First-principles data

At the r2SCAN+U level, Ca2NiPtO6 (No. 12) shows a magnetic moment per formula unit of 0.00 μB.
According to r2SCAN+rVV10, VSnS4 (No. 156) (remark: another spin order may be lower) has a magnetic moment per formula unit of 0.99 μB.
At the HSE06 level, LiSiB (No. 186) shows a magnetic moment per formula unit of 0.00 μB.
At the r2SCAN level, CsLuCd2Te4 (No. 156) shows a magnetic moment per formula unit of 0.00 μB.
At the r2SCAN+rVV10 level, SnBi2Sb2 (No. 166) shows a magnetic moment per formula unit of 0.00 μB.
At the r2SCAN+rVV10 level, Y2RuCd (No. 123) shows a magnetic moment per formula unit of 0.00 μB.
At the r2SCAN level, Ti3Co5Al2 (No. 123) (remark: another spin order may be lower) shows a magnetic moment per formula unit of 3.23 μB.
At the HISS level, Nd2Ni2Al (No. 71) (remark: other calculations of this phase find no net moment) shows a magnetic moment per formula unit of 5.97 μB.
According to r2SCAN, AcNbO4 (No. 88) has a magnetic moment per formula unit of 0.00 μB.
According to HSE06+D3, MnMo17S36 (Amm2) (remark: the magnetic order is undecided) has a magnetic moment per formula unit of 1.00 μB.
At the r2SCAN level, LiSiON (No. 156) shows a magnetic moment per formula unit of 0.00 μB.
According to r2SCAN, Na2AlBO4 (No. 7) has a magnetic moment per formula unit of 0.00 μB.
According to r2SCAN+U, stoiberite (Cu5V2O10) has a magnetic moment per formula unit of 0.00 μB.
According to r2SCAN, Ba3Mo2O8 (No. 15) has a magnetic moment per formula unit of 0.00 μB.
At the r2SCAN+rVV10 level, AlTaO4 (No. 109) shows a magnetic moment per formula unit of 0.00 μB.
According to OFR2, SnB2MoO6 (R-3) (remark: another spin order may be lower) has a magnetic moment per formula unit of 2.0 μB.